Calculated properties

K2ZrH6 [P-62m] / PBEsol / unit cell volume 112.9 Å³ / number of atoms in the cell 9
defect chalcopyrite HgIn2Te4 / r2SCAN+D3 / unit cell volume (14 atoms) 494.1 Å³
In3BP4 [Amm2, no. 38] / r2SCAN / volume of the conventional unit cell 350.8 Å³ / number of formula units Z 2
PbBiGaTe4 (lead bismuth gallium telluride) [I-4m2, no. 119] / MACE-MPA-0 (machine-learned potential) / unit cell volume (Z = 2) 489.9 Å³
AgIn intermetallic [P-6m2, no. 187] / PBEsol / cell volume 39.77 Å³ / number of atoms in the cell 2
Li2PtAl intermetallic [F-43m, no. 216] / r2SCAN / unit cell volume (16 atoms) 217.3 Å³
ZrO2 (zirconium oxide) [C2/m, no. 12] / r2SCAN0 / unit cell volume 351.1 Å³ / number of formula units Z 8
Ge4WZrO8 [P2/m] / PET-MAD-S 1.6 (machine-learned potential) / volume of the conventional unit cell (14 atoms) 201.4 Å³ / volume per atom 14.39 Å³